Calculated properties

Cu3Co2Ta3 [P-62m, hexagonal] by PBEsol → cell volume per atom 13.9 Å³/atom
Ti4In3 [P6/mmm] by MS0 → formation energy per atom -0.10 eV atom⁻¹
ordered AlAs0.5P0.5 [R3m, rhombohedral], temperature: 300, mass of: Al, mass: 69.7 by Boltzmann equation in r²SCAN, with Al's mass set to 69.7 → orientation-averaged phonon thermal conductivity at 300 K from the Boltzmann transport equation using r²SCAN and a modified mass for one element 47.34 W/(m·K), r2SCAN Boltzmann-transport lattice thermal conductivity κl along the best-conducting direction at 300 K after mass substitution on one element 48.89 W/(m·K), minimum over directions of the lattice thermal conductivity κl at 300 K from r2SCAN Boltzmann transport with mass substitution on one element 44.22 W/(m·K), ratio of maximum to minimum directional lattice thermal conductivity at 300 K from the Boltzmann transport equation with r2SCAN and an altered atomic mass for one element 1.11, direction-averaged κL at 300 K without isotope scattering (r2SCAN phonon BTE, modified atomic mass for one element) 47.34 W/(m·K), mean phonon Γ/ω at 300 K (r2SCAN BTE, atomic mass of one species altered) 0.50 %
Rh15Y5B4 [P4/mmm, tetragonal] by r²SCAN → N_4d(EF) of Y in states/(eV·Y atom) 0.21, N_4d(EF) of Rh in states/(eV·Rh atom) 0.97, N_2p(EF) of B in states/(eV·B atom) 0.098
δ-Ni3Sb by Eliashberg theory (on r²SCAN's linear response, with PBEsol's spin-orbit correction) → linear specific heat coefficient γel (r2SCAN, incl. any SOC correction) 8.28 mJ/(mol K²), anisotropic Eliashberg Tc with the r2SCAN functional (incl. SOC correction, if any) 0.0 K, electron-phonon coupling parameter λel-ph 0.23, r2SCAN-based isotropic Migdal–Eliashberg critical temperature corrected for spin-orbit interaction where applicable 0.0 K, product λ⟨ω²⟩ of EPC constant and mean square phonon frequency in r2SCAN, with any SOC correction 78 meV², ωln 16.3 meV
P63/mmc Zr2InN(0001) on Imma Zn2SnO4(010) [spinel (110)] by r²SCAN+rVV10 → shortest interatomic distance across the interface 1.98 Å, interfacial dipole 0.47 eV
HoPO4 [I41/amd] by HSE06+D3 → maximum Gamma-point phonon wavenumber with the LO-TO correction 1223 cm-1
La4N2Se3 [C2/m] by r²SCAN+rVV10 → slope of Eg versus pressure -117 meV/GPa, calculated dE_g/d ln V 5.05 eV, B 43.3 GPa
Os/BP(110) metal-semiconductor junction by r²SCAN → interfacial energy σ 2.53 J m-2
AlMg14CuO16 [Pmmm, orthorhombic] by Boltzmann equation in r²SCAN → average phonon linewidth-to-frequency ratio at 300 K from the Boltzmann transport equation with r2SCAN 2.96 %, average lattice thermal conductivity at 300 K (r2SCAN) 9.33 W/(m·K)
V4MnO12 [C2, monoclinic] by r²SCAN+U → calculated minimum direct band gap 1.84 eV
Na4Li5B3O9 [C2/c, monoclinic] by r²SCAN → E_hull 0.0 meV per atom, E_coh per atom 4.99 eV atom⁻¹, density ρ 2.41 g cm⁻³; vs experiment: density = 2.37 g/cm³ (single crystal, directly measured density)
In2Ni [Fm-3m, cubic], at the lattice parameters of PdIn2 by PBEsol+DMFT → calculated bandgap 0.00 eV
Ga2STe2 [R-3m, rhombohedral] by LDA → D(E) averaged from about 0.2 eV below to about 0.2 eV above EF 0.397 states/eV per atom
VMnS3 [R-3, rhombohedral] by r²SCAN → bulk elastic modulus 93 GPa
R-3m Bi2GeTe4(0001) on Fm-3m BaF2(111) by r²SCAN+rVV10 → interfacial work of separation 0.301 J m-2, shortest interatomic distance across the interface 3.53 Å, interfacial dipole 0.0931 eV